{"formula": "AgScS2", "sg": "Fd-3m, #227", "xc": "r2SCAN meta-GGA", "static dielectric constant ε0": 30}
{"formula": "BaC2", "sg": "I4/mmm", "case": "on the lattice of SrC2", "xc": "DFT (PBEsol)", "static dielectric constant ε0": 10}
{"formula": "K2Li2HfTe4", "sg": "C2/m, #12", "xc": "r2SCAN meta-GGA", "static dielectric constant ε0": 22}
{"formula": "wurtzite LiF", "sg": "P6_3mc, #186", "case": "-1% biaxial strain in the (11-20) plane", "xc": "DFT (PBEsol)", "static dielectric constant ε0": 4, "experiment": "unstrained LiF (phase not stated): static permittivity = 8.9 (single crystal, 293 to 298 K, at 1 kHz)"}
{"formula": "CsRbNa2H4O4", "sg": "Cm, #8", "xc": "DFT (PBE)", "static dielectric constant ε0": 9}
{"formula": "zinc-blende GaP", "sg": "F-43m", "xc": "DFT (PBEsol)", "static dielectric constant ε0": 13, "experiment": "static permittivity = 11.1 (zincblende, 300 K)"}
{"formula": "RbKS3", "sg": "Cmc21", "xc": "DFT (PBEsol)", "static dielectric constant ε0": 7}
{"formula": "TiPN3", "sg": "Cc, #9", "xc": "r2SCAN meta-GGA", "static dielectric constant ε0": 11}
{"formula": "ordered Sn0.5Ge0.5Se", "sg": "Pmc2_1, #26", "xc": "r2SCAN+rVV10", "static dielectric constant ε0": 27}
{"formula": "anatase TiO2", "sg": "I4_1/amd, #141", "xc": "DFT (PBE)", "static dielectric constant ε0": 59, "experiment": "static permittivity = 31 (anatase, average over directions)"}
{"formula": "KSrCO3F", "sg": "P-6m2, #187", "case": "-0.75% uniaxial strain along [0001]", "xc": "r2SCAN meta-GGA", "static dielectric constant ε0": 13}
{"formula": "Ag2MgI4", "sg": "I-42m, #121", "xc": "r2SCAN+rVV10", "static dielectric constant ε0": 6}